Calculated properties

formula  symmetry  case  method  remark  result  experiment
CaAu$_{2}$Ga  R-3m, rhombohedral  -  r2SCAN  -  mean Bader charge (Ca) 1.47 e; mean Bader charge (Au) -0.96 e; mean Bader charge (Ga) 0.45 e  -
zircon-type LuVO$_{4}$  I4$_{1}$/amd, tetragonal  -3% biaxial strain in the (001) plane  LAK  -  theoretical smallest direct gap 3.501 eV  unstrained LuVO4 (I41/amd): band gap = 3.8 eV (single crystal)
Ba2V2Se2OF2  I4/mmm  -0.75% uniaxial strain along [100]  r²SCAN+D3(BJ)  not the ground state  magnetic moment 0.67 μB per atom  -
Gd$_{2}$ThP$_{3}$  Immm, orthorhombic  -  r2SCAN  -  electrons per atom (filled shells, Gd 5d) 2.0; electrons per atom (filled shells, Gd 4f) 7.1; band centre from the Fermi level (filled shells, Gd 4f) -5.50 eV; electrons per atom (filled shells, Th 6d) 2.6; electrons per atom (filled shells, Th 5f) 0.5; band centre from the Fermi level (filled shells, Th 5f) -2.24 eV  -
LaH$_{2}$Br  R-3m, rhombohedral  -  HSE06+D3  without LO-TO splitting  highest zone-center phonon 1116 cm⁻¹  -
La$_{10}$Se$_{19}$  P4$_{2}$/n, tetragonal  -  r²SCAN+rVV10  -  volume 26.4 Å³ per atom  -
CN  Pnnm  +0.5% biaxial strain in the (010) plane  r2SCAN  -  longest distance from N to its first shell of neighbours 1.484 Å; strain normal to the (010) plane -0.260 %  -
Rb$_{2}$CaCuBr$_{6}$  P4/mmm, tetragonal  -  r²SCAN+rVV10  -  formation energy -1.59 eV per atom  -
Ba2CdBiSb  Cmc21  -  r²SCAN+rVV10  -  field gradient Vzz (Sb) -19.9 ×10²¹ V/m²; field gradient's asymmetry (Sb) 0.68; quadrupole coupling size (Sb) 261 MHz; highest NQR line (Sb) 72.8 MHz  -
SrNi$_{2}$Si$_{3}$  Cmcm, orthorhombic  -  r2SCAN  -  volume 15.3 Å³ per atom  -
HP-LaPdSn  -  -  r²SCAN+rVV10  -  density 8.48 g/cm³; energy above competing phases -54 meV/atom; cohesive energy 5.02 eV/atom; states at Fermi level 0.24 per eV per atom  -
Sr$_{4}$Ti$_{4}$O$_{11}$  Amm2, orthorhombic  -  PBEsol  -  formation energy -3.16 eV per atom  -
Ti$_{5}$As$_{3}$  Pnma, orthorhombic  -  r2SCAN  metallic, and in good metals electrons carry most of the heat  electronic thermal conductivity by Wiedemann Franz at 300 K (PBEsol) 2.6 W/(m K); bulk over shear modulus 2.43; longitudinal sound speed 6.08 km/s; transverse sound speed 3.14 km/s; mean sound speed 3.51 km/s; Debye temperature 415 K; minimum lattice thermal conductivity 1.1 W/(m K)  -
Ti$_{3}$Ga$_{2}$Al  C2/c, monoclinic  -  r2SCAN  -  resistivity times mean free path along worst axis 36.5 ×10⁻¹⁶ Ω m²  -
MgCdHg$_{2}$Se$_{4}$  Pmm2, orthorhombic  -  OFR2  doubtful: the gap is so narrow that the bands may be inverted  electron effective mass 0.04 electron masses  -
Sr$_{2}$PdAu$_{3}$As$_{4}$  P-4m2, tetragonal  -  r2SCAN  -  theoretical band gap 0.00 eV  -
BaCa$_{2}$MgSi$_{2}$O$_{8}$  P-3, trigonal  H$_{\mathrm{i}}$, in the growth that favours it most  r²SCAN with HSE06 band edges  -  formation energy with Fermi level in mid gap 1.21 eV  -
Cs4ThSe4  C2/m  -  r²SCAN+rVV10  -  formation energy -1.60 eV per atom  -
AgCuHgSnTe4  I-4  -  PBEsol0  -  theoretical smallest direct gap 0.752 eV  -
Sr4RuO6  R-3c  -  r2SCAN  -  largest atomic moment 1.17 μB; magnetisation 0.00 T; lead of parallel spins over the best other order -7 meV per magnetic atom  -
Ti$_{2}$S$_{3}$  P-31c, trigonal  -  r2SCAN  -  shear modulus 62.6 GPa; Young's modulus 151 GPa; Poisson ratio 0.20; density 3.60 g/cm³; hydrostatic bulk modulus 85.2 GPa; universal anisotropy index 0.10  Ti2S3 (cubic, Fd-3m): density = 3.584 g/cm³
AgSbSe$_{2}$  R-3m, rhombohedral  -  r2SCAN  -  interband ε2 (0.5 eV) 0.00; interband ε2 (0.75 eV) 0.82; interband ε2 (1 eV) 1.9; interband ε2 (1.25 eV) 14; interband ε2 (1.5 eV) 11; interband ε2 (2 eV) 42  -
SrRhIrP$_{2}$  P3$_{2}$21, trigonal  -  r2SCAN  -  bulk over shear modulus 2.38; longitudinal sound speed 5.16 km/s; transverse sound speed 2.68 km/s; mean sound speed 3.00 km/s; Debye temperature 337 K; minimum lattice thermal conductivity 0.84 W/(m K)  -
Co$_{3}$GaGe$_{2}$  P6/mmm, hexagonal  (10-10)-oriented surface, top layer half a plane of CoGa, then Ge  r2SCAN  -  outer atoms move out from slab middle (Co) -0.10 Å; outer atoms move out from slab middle (Ga) -0.01 Å  -
Ta$_{4}$Nb$_{4}$W  I4/mmm, tetragonal  -  r2SCAN  -  interband ε2 (3 eV) 19; interband ε2 (5 eV) 21  -
Mg$_{2}$Sn$_{2}$As$_{3}$P  C2, monoclinic  V$_{\mathrm{Sn}}$, in the growth that favours it most  r²SCAN+rVV10 with HSE06 band edges  further charges may be stable  formation energy with Fermi level at valence band top (charge +2) 1.68 eV; formation energy with Fermi level at valence band top (charge +1) 1.84 eV; formation energy with Fermi level at valence band top (charge 0) 2.13 eV; formation energy with Fermi level at valence band top (charge -1) 3.80 eV; formation energy with Fermi level at valence band top (charge -2) 5.32 eV; formation energy with Fermi level at valence band top (charge -3) 7.40 eV  -
BaPdSb  P6$_{3}$/mmc, hexagonal  -  r²SCAN+rVV10  -  bulk modulus 58 GPa  -
Cs2NiTe2  Pbam  -  HSE06  -  theoretical band gap 1.86 eV  -
Y$_{2}$Ag$_{2}$MgGa$_{2}$  C2/m, monoclinic  -  PET-MAD-S 1.6 (machine-learned potential)  -  volume 21.2 Å³ per atom  -
SrCa$_{8}$Mg$_{2}$  C2/m, monoclinic  -  r2SCAN  -  cohesive energy 1.93 eV/atom; density 1.67 g/cm³  -
AlIn3P3Sb  Pm  +2.4% uniaxial strain along [100], other dimensions held  r2SCAN  without LO-TO splitting  highest zone-center phonon 404 cm⁻¹  -
NaAuNpSe3  Cmcm  -  r²SCAN+rVV10  -  electrons per atom (filled shells, Au 5d) 9.5; band centre from the valence band top (filled shells, Au 5d) -3.97 eV; electrons per atom (filled shells, Np 6d) 2.4; electrons per atom (filled shells, Np 5f) 4.0; band centre from the valence band top (filled shells, Np 5f) -0.90 eV; electrons per atom (filled shells, Se 4p) 4.5  -